First-principles data

r2SCAN gives Li5W3O12H (#2) a unit cell volume (42 atoms) of 541.8 Å³ and a volume per atom of 12.90 Å³.
SOGGA11 predicts that In2Ni4Au2BC (#139) has a volume of the unit cell (Z = 2) of 282.4 Å³ and a volume per atom of 14.12 Å³.
MACE-MPA-0 (machine-learned potential) predicts that ZnMgO2 (#12) has a cell volume V (8 atoms) of 79.20 Å³.
PBEsol gives low-temperature phase MnBi (P63/mmc) a unit cell volume (4 atoms) of 86.82 Å³.
r2SCAN gives BiMg2O6As (#63) a unit-cell volume of 523.2 Å³ and a number of atoms in the cell of 40.
PBE predicts that Al4GaSc3N8 (#166) has a unit-cell volume (hexagonal axes) of 469.9 Å³ and a number of formula units Z of 3.
MACE-MPA-0+D3(BJ) (machine-learned potential) gives PbMgO2 (#99) a volume of the unit cell (Z = 1) of 67.97 Å³.
r2SCAN gives SiO2 (#9) a unit-cell volume (Z = 8) of 361.3 Å³.